crystal  space group  system  method  remark  result
lutetium nickelate perovskite  #14  -  r2SCAN+U  -  electron mass parallel to the b-axis 1.0 m₀; electron mass 18° off the a-axis 1.8 m₀; electron effective mass at 18° from c* 2.1 m₀
Ga2Ge2TeS  P2/m  -  rev-vdW-DF2  doubtful: the cell and its end members may not have kept one structure  alloy formation enthalpy from the R-3m parent compounds GaGeTe and GaGeS 1.050 meV/atom
rock-salt CaTe  Fm-3m  -  HSE06+D3  -  modulus of elasticity in shear (isotropic) 29.4 GPa; tensile modulus (isotropic) 72.4 GPa; isotropic Poisson ratio ν 0.231; c11 110 GPa; c12 12.1 GPa; c13 12.1 GPa
P4/mmm FePt(101) on Fm-3m CaTe(100)  -  -  r2SCAN+rVV10 with HSE06 band edges  this method failed a lab check: a barrier's change between two metals on one substrate  electron Schottky barrier 0.875 eV; hole Schottky barrier 1.15 eV
Pd8SnSb2  #12  119Sn Mössbauer parameters  r2SCAN meta-GGA  -  Sn isomer shift relative to CaSnO3 or SnO2 1.53 mm/s; tin quadrupole splitting Δ 0.81 mm/s; V_zz at the Sn nucleus -9.55 ×10²¹ V/m²; EFG asymmetry (Sn) 0.34
NaOsSiO5  #15  -  HSE06 hybrid DFT  -  largest site-resolved magnetic moment 1.25 μB; spontaneous magnetization 0.00 T
Rh2CoGa  #225  -  r2SCAN meta-GGA  -  ρ_calc 10.60 g/cc; E_hull (compound itself excluded from the hull) 24 meV/atom; cohesive energy E_c 4.98 eV/atom
Ru4IrNi2  #156  substitutional Pt on the Ru site (site 5 of 8), 4.17% Pt substitution  DFT-LDA  -  DOS near E_F (about ±0.4 eV) 1.173 states/eV per atom
TiTa6Sn  Amm2  -  r2SCAN meta-GGA  -  N(E_F) 1.00 per eV per atom
ordered CsSbS0.5Te1.5  #1  -  GGA-PBEsol  -  lowest optical phonon frequency at Γ (imaginary shown as negative) 22.11 cm-1; average electronic part of the relative permittivity 7.793; directionally averaged long-wavelength refractive index 2.792
Sr2Pt3AgGa4  #115  -  r2SCAN meta-GGA  -  product of resistivity and electron mean free path along the least favourable axis 30.6 ×10⁻¹⁶ Ω m²
BaIrF6 (barium hexafluoroiridate(IV))  #148  -  r2SCAN meta-GGA  -  Ir magnetic moment 0.51 μB